r²SCAN predicts that Ce2Mg6Si3 [P-62m] has a cell volume (11 atoms) of 250.4 Å³. PET-MAD-S 1.6 (machine-learned potential) gives PtRaCl6 [R-3m, No. 166] a cell volume (hexagonal axes, Z = 3) of 656.3 Å³. PBEsol gives alpha-Ti a cell volume (2 atoms) of 33.37 Å³. PET-OMAD-S (machine-learned potential) predicts that GaInAs2 [R3m, No. 160] has a cell volume (hexagonal axes, 24 atoms) of 612.3 Å³ and a volume per atom of 25.51 Å³. r2SCAN+rVV10 predicts that RbAg5Se3 [P4/nbm] has a cell volume of 400.3 Å³ and a number of atoms in the cell of 18. r²SCAN gives CaC2As2 [Pmmm, No. 47] a cell volume (Z = 1) of 95.85 Å³ and a volume per atom of 19.17 Å³. PET-OMat-S (machine-learned potential) gives Ba4Sr8Mg3In [I4mm] a cell volume (Z = 2) of 1545 Å³. HSE06 gives InVO4 [Cmcm] a cell volume (24 atoms) of 326.9 Å³.